Computed values

- MnSn(BO3)2 (R-3), start: r²SCAN: G0W0 from r²SCAN r2SCAN+G0W0 band gap 4.82 eV, minimum spin-conserving direct band gap (r2SCAN+G0W0) 4.82 eV, CBM spin splitting (G0W0, r²SCAN starting point) 0.00 eV, exchange splitting of the valence band maximum from G₀W₀ on top of r²SCAN 0.00 eV
- CuMn(CO3)2 (P-1, triclinic), start: r²SCAN: G0W0 from r²SCAN r2SCAN+G0W0 band gap 2.05 eV, minimum spin-conserving direct band gap (r2SCAN+G0W0) 2.08 eV, CBM spin splitting (G0W0, r²SCAN starting point) 2.89 eV, exchange splitting of the valence band maximum from G₀W₀ on top of r²SCAN 1.13 eV
- rhombohedral ferric fluoride, start: r²SCAN: G0W0 from r²SCAN r2SCAN+G0W0 band gap 5.55 eV, minimum spin-conserving direct band gap (r2SCAN+G0W0) 5.55 eV, CBM spin splitting (G0W0, r²SCAN starting point) 0.00 eV, exchange splitting of the valence band maximum from G₀W₀ on top of r²SCAN 0.00 eV
- CoMnO3 (R-3), start: r²SCAN: G0W0 from r²SCAN r2SCAN+G0W0 band gap 1.17 eV, minimum spin-conserving direct band gap (r2SCAN+G0W0) 1.20 eV, CBM spin splitting (G0W0, r²SCAN starting point) 0.34 eV, exchange splitting of the valence band maximum from G₀W₀ on top of r²SCAN 1.12 eV
- calcite-type FeBO3 (R-3c), start: r²SCAN: G0W0 from r²SCAN r2SCAN+G0W0 band gap 3.27 eV, minimum spin-conserving direct band gap (r2SCAN+G0W0) 3.27 eV, CBM spin splitting (G0W0, r²SCAN starting point) 0.00 eV, exchange splitting of the valence band maximum from G₀W₀ on top of r²SCAN 0.00 eV
- O'3-NaNiO2 (C2/m), start: r²SCAN: G0W0 from r²SCAN r2SCAN+G0W0 band gap 1.13 eV, minimum spin-conserving direct band gap (r2SCAN+G0W0) 1.43 eV, CBM spin splitting (G0W0, r²SCAN starting point) 0.00 eV, exchange splitting of the valence band maximum from G₀W₀ on top of r²SCAN 0.00 eV
- CaMn2N2 (Immm, orthorhombic), start: r²SCAN: G0W0 from r²SCAN r2SCAN+G0W0 band gap 0.63 eV, minimum spin-conserving direct band gap (r2SCAN+G0W0) 1.03 eV, CBM spin splitting (G0W0, r²SCAN starting point) 0.00 eV, exchange splitting of the valence band maximum from G₀W₀ on top of r²SCAN 0.00 eV